First-principles data

compound & symmetry & case & functional & remark & result & experimental value \\
\hline
Ti6GeSi2 & No. 189 & - & r²SCAN & - & shear modulus 85.5 GPa; Young's modulus 214 GPa; Poisson ratio 0.25; density 4.84 g/cm³; hydrostatic bulk modulus 144 GPa; universal anisotropy index 0.24 & - \\
Ni6InTe & No. 187 & - & r2SCAN+rVV10 & the magnetic order is undecided & magnetic moment 0.03 μB per atom & - \\
SrMg5P4 & No. 164 & (10-10) face, top layer half a plane of Mg2P2, then half a plane of Mg2P2 and SrMg, from the bulk band edges & HSE06 & - & surface electron affinity 3.51 eV & - \\
FrCuO2 & No. 63 & (100) face, 13.7 Å thick layer & PBEsol & - & surface electron affinity 2.98 eV & - \\
RbK2IrH6 & Fm-3m & - & r²SCAN & - & distance to the next valence band 0.00 eV & - \\
Sr2YAgSe4 & P2/m & - & r2SCAN+rVV10 & - & mean phonon frequency (Ag) 36 cm-1; mean phonon frequency (Sr) 120 cm-1; mean phonon frequency (Y) 132 cm-1; mean phonon frequency (Se) 127 cm-1 & - \\
Sr4YSc7O16 & Pm & at 4 GPa & r²SCAN & - & lowest optical phonon at the zone centre (negative if imaginary) 94.48 cm⁻¹; mean electronic relative permittivity 4.162; long-wavelength refractive index (mean over directions) 2.040 & - \\
Ni2Ir & Cmcm & - & r²SCAN & - & magnetisation 0.63 T; spin polarisation at Fermi level -46 % & - \\
TaSi2 & No. 63 & - & r²SCAN & - & density 8.80 g/cm³; energy above competing phases 209 meV/atom; cohesive energy 6.02 eV/atom; states at Fermi level 0.37 per eV per atom & TaSi2 (C40, P6222): density 9.14 g/cm³ \\
CaLaPS & No. 160 & (10-17) face, top layer half a plane of S, then Ca, from the bulk band edges & HSE06 & - & surface ionization energy 4.83 eV & - \\
NiO2 & R-3m & electrons & r2SCAN+U+SOC & - & Seebeck coefficient at 600 K (doping 1e+18 per cm³) -736 μV/K; Seebeck coefficient at 600 K (doping 1e+19 per cm³) -538 μV/K; Seebeck coefficient at 600 K (doping 1e+20 per cm³) -341 μV/K; Seebeck coefficient at 600 K (doping 1e+21 per cm³) -161 μV/K & - \\
MgP2 & No. 96 & C incorporated on the P sublattice, 8b lattice site, (x, y, z) = (0.02, 0.02, 0.63), growth limit where this defect forms most easily & r2SCAN with HSE06 band edges & - & formation energy with Fermi level at valence band top (charge +1) 2.08 eV; formation energy with Fermi level at valence band top (charge 0) 2.46 eV; formation energy with Fermi level at valence band top (charge -1) 3.47 eV & - \\